1. Zr4Ga5Al in P4/m: r2SCAN meta-GGA mean Bader effective charge QB of Zr 1.12 e, mean Bader effective charge QB of Ga -0.84 e, mean Bader effective charge QB of Al -0.26 e
2. Ba2HgF6 in Immm: r2SCAN meta-GGA mean Bader effective charge QB of Ba 1.71 e, mean Bader effective charge QB of Hg 1.36 e, mean Bader effective charge QB of F -0.80 e
3. CsI2Br in Pnma: r²SCAN+rVV10 mean Bader effective charge QB of Cs 0.83 e, mean Bader effective charge QB of I -0.12 e, mean Bader effective charge QB of Br -0.59 e
4. Ca2Au3In in Fmmm: r2SCAN meta-GGA mean Bader effective charge QB of Ca 1.43 e, mean Bader effective charge QB of Au -0.96 e, mean Bader effective charge QB of In 0.01 e
5. AgZn3InS5 in P1: r2SCAN meta-GGA mean Bader effective charge QB of Ag 0.42 e, mean Bader effective charge QB of Zn 0.97 e, mean Bader effective charge QB of In 1.36 e, mean Bader effective charge QB of S -0.94 e
6. Sc4Zr3O12 in P-1: r2SCAN meta-GGA mean Bader effective charge QB of Sc 2.12 e, mean Bader effective charge QB of Zr 2.67 e, mean Bader effective charge QB of O -1.37 e
7. FeHf(SO4)3 in Cc: r²SCAN+U mean Bader effective charge QB of Fe 1.64 e, mean Bader effective charge QB of Hf 2.86 e, mean Bader effective charge QB of S 4.15 e, mean Bader effective charge QB of O -1.41 e
8. LiSrTeBr in R-3m: r²SCAN+rVV10 mean Bader effective charge QB of Li 0.88 e, mean Bader effective charge QB of Sr 1.54 e, mean Bader effective charge QB of Te -1.61 e, mean Bader effective charge QB of Br -0.81 e
9. Ca4Mg3Ag in P4/mmm: r2SCAN meta-GGA mean Bader effective charge QB of Ca 1.23 e, mean Bader effective charge QB of Mg -1.11 e, mean Bader effective charge QB of Ag -1.62 e
10. Sr2Pt4CuAs3 in P-4m2: r2SCAN meta-GGA mean Bader effective charge QB of Sr 1.44 e, mean Bader effective charge QB of Pt -0.73 e, mean Bader effective charge QB of Cu 0.17 e, mean Bader effective charge QB of As -0.04 e
11. Ca4Rh2CuZn in P-6m2: r²SCAN+rVV10 mean Bader effective charge QB of Ca 1.07 e, mean Bader effective charge QB of Rh -1.63 e, mean Bader effective charge QB of Cu -0.63 e, mean Bader effective charge QB of Zn -0.40 e
12. Rb2LiLuCl6 in Fm-3m: r²SCAN+rVV10 mean Bader effective charge QB of Rb 0.89 e, mean Bader effective charge QB of Li 0.92 e, mean Bader effective charge QB of Lu 2.12 e, mean Bader effective charge QB of Cl -0.80 e
13. Rb2AgPbCl6 in P21/c: r²SCAN+rVV10 mean Bader effective charge QB of Rb 0.88 e, mean Bader effective charge QB of Ag 0.75 e, mean Bader effective charge QB of Pb 1.40 e, mean Bader effective charge QB of Cl -0.65 e
14. Tl4CeY3Se8 in R-3m: r²SCAN+rVV10 mean Bader effective charge QB of Tl 0.57 e, mean Bader effective charge QB of Ce 1.78 e, mean Bader effective charge QB of Y 1.95 e, mean Bader effective charge QB of Se -1.24 e
15. C18H20N2NiO4 in P-1: r²SCAN+rVV10 mean Bader effective charge QB of N -0.69 e, mean Bader effective charge QB of H 0.10 e, mean Bader effective charge QB of Ni 1.06 e, mean Bader effective charge QB of C 0.12 e, mean Bader effective charge QB of O -0.98 e
16. Pd12AgAl3 in P4/mmm: r2SCAN meta-GGA mean Bader effective charge QB of Pd -0.46 e, mean Bader effective charge QB of Ag 0.16 e, mean Bader effective charge QB of Al 1.77 e